Simulation summary

[PBEsol] Fr2Se (Fm-3m, No. 225): lowest q = 0 optical phonon frequency ν_opt (minus sign if imaginary) = 47.43 cm-1, average high-frequency dielectric constant = 4.084, direction-averaged n(0) = 2.021, Δn (n_e − n_o) = 0.000
[PBEsol] HfSnS2Se2 (Imm2, No. 44): lowest q = 0 optical phonon frequency ν_opt (minus sign if imaginary) = 29.94 cm-1
[PET-OMat-S (machine-learned potential)] Hf3ZrCN3 (I4mm, No. 107): lowest q = 0 optical phonon frequency ν_opt (minus sign if imaginary) = 113.5 cm-1
[MACE-MPA-0 (machine-learned potential)] Lu2Hf2O5Se2 (I4/mmm, No. 139): lowest q = 0 optical phonon frequency ν_opt (minus sign if imaginary) = 44.14 cm-1
[r2SCAN] CsRb2TlCl6 (R3, No. 146): lowest q = 0 optical phonon frequency ν_opt (minus sign if imaginary) = 38.88 cm-1, average high-frequency dielectric constant = 2.535, direction-averaged n(0) = 1.592, Δn (n_e − n_o) = -0.007
[PET-OMAD-S (machine-learned potential)] NbAl5 (R-3c, No. 167): lowest q = 0 optical phonon frequency ν_opt (minus sign if imaginary) = 154.7 cm-1
[PBEsol] Ge3Sn4 (R3m, No. 160) (remark: metallic, and in good metals electrons carry most of the heat; the lattice part leaves out scattering by electrons, so may be too high): lowest q = 0 optical phonon frequency ν_opt (minus sign if imaginary) = 23.50 cm-1, κ_l,avg (300 K) = 7.651 W m-1 K-1, lattice thermal conductivity in the c direction at 300 K = 5.578 W m-1 K-1
[HSE06+D3(BJ)] ZrS2 (R-3m), -0.5% biaxial strain in the (0001) plane: lowest q = 0 optical phonon frequency ν_opt (minus sign if imaginary) = 26.41 cm-1
[r2SCAN] Mg2SnPbS2Se2 (Cm, No. 8), -2% uniaxial strain parallel to [001]: lowest q = 0 optical phonon frequency ν_opt (minus sign if imaginary) = 34.25 cm-1, average high-frequency dielectric constant = 9.146, direction-averaged n(0) = 3.024
[PBEsol] magnesium orthotitanate (Mg2TiO4) (P-3m1, No. 164): lowest q = 0 optical phonon frequency ν_opt (minus sign if imaginary) = 89.91 cm-1, average high-frequency dielectric constant = 3.513, direction-averaged n(0) = 1.874, Δn (n_e − n_o) = 0.068 [measured: Mg2TiO4 (cubic, Fd-3m): refractive index = 1.959 (at 589 nm)]
[HSE06] D03 Fe3Ga (Fm-3m, No. 225), under 2 GPa pressure: lowest q = 0 optical phonon frequency ν_opt (minus sign if imaginary) = 173.0 cm-1
[r2SCAN] Al2Ga2NAs3 (Cm, No. 8): lowest q = 0 optical phonon frequency ν_opt (minus sign if imaginary) = 75.40 cm-1
[MACE-MPA-0 (machine-learned potential)] W4VN5 (P-6m2, No. 187): lowest q = 0 optical phonon frequency ν_opt (minus sign if imaginary) = 68.41 cm-1
[LDA] WNi3In2 (P4/mmm): lowest q = 0 optical phonon frequency ν_opt (minus sign if imaginary) = 81.89 cm-1
[PBEsol] TiNiCuAl (F-43m), at 8 GPa: lowest q = 0 optical phonon frequency ν_opt (minus sign if imaginary) = 149.4 cm-1
[HSE06] MgZn2Te3 (P3m1, No. 156): lowest q = 0 optical phonon frequency ν_opt (minus sign if imaginary) = 37.50 cm-1
[PET-OMat-S (machine-learned potential)] CoPtNi2Si4 (I4mm, No. 107): lowest q = 0 optical phonon frequency ν_opt (minus sign if imaginary) = 80.00 cm-1
[r2SCAN] Sc3HfZr2Ni6 (C2/m, No. 12), (001) plane strained biaxially by -1%: lowest q = 0 optical phonon frequency ν_opt (minus sign if imaginary) = 21.97 cm-1
[PBEsol] Ga4NPAs2 (P-4m2, No. 115): lowest q = 0 optical phonon frequency ν_opt (minus sign if imaginary) = 66.41 cm-1
[PBEsol] zincblende zinc sulfide, (110) plane strained biaxially by -0.8%: lowest q = 0 optical phonon frequency ν_opt (minus sign if imaginary) = 282.6 cm-1, κ_l,avg (300 K) = 44.23 W m-1 K-1, mean phonon thermal conductivity κ_ph at 300 K, excluding phonon-isotope scattering = 51.75 W m-1 K-1 [measured: unstrained ZnS (zincblende, F-43m): thermal conductivity = 0.26 W/(cm K), or 26 W/(m K) (300 K)]
[HSE06] chalcopyrite zinc tin arsenide, (001) plane strained biaxially by -1%: lowest q = 0 optical phonon frequency ν_opt (minus sign if imaginary) = 65.42 cm-1
[PBEsol] aluminum selenide (Al2Se3) (R-3c, No. 167), using the Cr2Se3 cell parameters: lowest q = 0 optical phonon frequency ν_opt (minus sign if imaginary) = 112.1 cm-1
[r2SCAN] Cu2SiTe3 (Imm2, No. 44): lowest q = 0 optical phonon frequency ν_opt (minus sign if imaginary) = 48.48 cm-1, κ_l,avg (300 K) = 8.943 W m-1 K-1, mean phonon thermal conductivity κ_ph at 300 K, excluding phonon-isotope scattering = 9.169 W m-1 K-1
[PET-OMAD-S (machine-learned potential)] YPt2Ag (I4/mmm, No. 139): lowest q = 0 optical phonon frequency ν_opt (minus sign if imaginary) = 105.5 cm-1